Calculations on B11 TiAg with HISS yield a unit cell volume of 68.93 Å³ and a number of atoms in the cell of 4.
With DFT (PBE), we obtain for LiFeF4 [C2] a unit-cell volume of 394.2 Å³ and a number of atoms in the cell of 36.
With DFT (PBE), we obtain for Sb2O3 [#62] a volume of the unit cell of 411.0 Å³ and a number of atoms in the cell of 20.
With HSE06 hybrid DFT, we obtain for Ti2Se [#194] a cell volume V (6 atoms) of 102.9 Å³.
With HSE12s, we obtain for Mo2SnN [#160] a unit cell volume (hexagonal axes) of 174.0 Å³ and a number of atoms in the cell of 12.
With DFT (PBEsol), we obtain for AgCu [#129] a cell volume of 112.1 Å³ and a number of formula units Z of 4.
Calculations on Rb2PaTaSe6 [#194] with r²SCAN+rVV10 yield a unit-cell volume (Z = 4) of 1263 Å³.
With r²SCAN+rVV10, we obtain for Pb3CdTe4 [#38] a unit cell volume (Z = 2) of 528.2 Å³.
Calculations on CaSc2O4 [Pnma] with r2SCAN meta-GGA yield a unit cell volume (28 atoms) of 331.5 Å³ and a volume per atom of 11.84 Å³.
With MACE-MPA-0 (machine-learned potential), we obtain for AuPdSn [#44] a unit cell volume (Z = 2) of 124.6 Å³.
With BEEF-vdW, we obtain for TiCoGa5 [#123] a unit cell volume of 110.1 Å³ and a number of formula units Z of 1.
Calculations on RbFeF4 [#123] with r²SCAN+U yield a volume of the conventional unit cell of 97.14 Å³, a number of atoms in the cell of 6 and a volume per atom of 16.19 Å³.
Calculations on SnPbSeS [#123] with DFT (PBE) yield a cell volume V (4 atoms) of 110.1 Å³.
With MACE-MPA-0 (machine-learned potential), we obtain for BaPbSn2O6 [#107] a cell volume of 290.9 Å³, a number of formula units Z of 2 and a volume per atom of 14.54 Å³.
Calculations on Lu2Co12As7 [#174] with DFT (PBE) yield a volume of the conventional unit cell of 278.5 Å³, a number of atoms in the cell of 21 and a volume per atom of 13.26 Å³.
With PET-OMat-S (machine-learned potential), we obtain for Mn2Fe3Pd3 [#166] (remark: not the ground state) a volume of the unit cell (hexagonal axes) of 331.5 Å³ and a number of atoms in the cell of 24.
With DFT-LDA, we obtain for HfMoN [P3m1] a cell volume V (Z = 1) of 39.57 Å³ and a volume per atom of 13.19 Å³.
With PET-OMat-S (machine-learned potential), we obtain for CoPdAu2Ni3 [Imm2] a cell volume of 190.0 Å³, a number of atoms in the cell of 14 and a volume per atom of 13.57 Å³.
With PET-OMat-S (machine-learned potential), we obtain for Pd5Pt3 [#139] a conventional cell volume (16 atoms) of 245.5 Å³.
Calculations on MgZn5Se6 [#25] with r2SCAN meta-GGA yield a cell volume V of 279.6 Å³ and a number of formula units Z of 1.
With r2SCAN meta-GGA, we obtain for Ti3WC4 [R-3m] a unit cell volume (hexagonal axes) of 485.8 Å³ and a number of formula units Z of 6.
Calculations on SmCoGe [#129] with PET-OMat-S (machine-learned potential) yield a volume of the conventional unit cell (6 atoms) of 115.6 Å³.
Calculations on Al4NPAs2 [#111] with DFT (PBEsol) yield a volume of the unit cell of 147.1 Å³ and a number of atoms in the cell of 8.
With PET-OMAD-S+D3(BJ) (machine-learned potential), we obtain for NaInO2 [#160] a unit cell volume (hexagonal axes, 12 atoms) of 149.0 Å³.